Computed values

Calculations on cubic CuLaO₃ with hybrid DFT (HSE06) yield a unit cell volume of 56.30 Å³ and a number of formula units Z of 1.
With DFT-PBEsol, we obtain for layered LiCoO2 [R-3m] a unit cell volume (hexagonal axes) of 94.70 Å³ and a number of atoms in the cell of 12.
Calculations on YPtP [P63/mmc] with DFT (r2SCAN) yield a unit cell volume of 227.6 Å³ and a number of atoms in the cell of 12.
Calculations on 2H-zinc monosulfide with PET-OMAD-S (machine-learned potential) yield a unit cell volume of 76.90 Å³ and a number of atoms in the cell of 4.
Calculations on PdSb2 [Pa-3] with DFT (r2SCAN) yield a unit cell volume (Z = 4) of 277.8 Å³ and a volume per atom of 23.15 Å³.
Calculations on GaSiSrZn₂ [I4mm] with hybrid DFT (HSE06) yield a unit cell volume (10 atoms) of 198.9 Å³.
With DFT (r2SCAN), we obtain for Al₉Fe₂Sr [P6/mmm] a unit cell volume of 212.3 Å³ and a number of formula units Z of 1.
With PET-OMAD-S (machine-learned potential), we obtain for In₂LaYZn₂ [P3̄m1] a unit cell volume of 140.3 Å³, a number of formula units Z of 1 and a volume per atom of 23.39 Å³.
With DFT-PBEsol, we obtain for Li2TaO3 [C2/c] a unit cell volume of 216.1 Å³ and a number of atoms in the cell of 24.
Calculations on CsCuF3 [C2/c] with DFT (r2SCAN) yield a unit cell volume of 362.8 Å³ and a number of atoms in the cell of 20.
Calculations on CNRuTa [R3m] with AM05 yield a unit cell volume (hexagonal axes, Z = 3) of 126.6 Å³ and a volume per atom of 10.55 Å³.
Calculations on HfIn₄W [F4̄3m] with PET-OMat-S (machine-learned potential) yield a unit cell volume (Z = 4) of 515.2 Å³.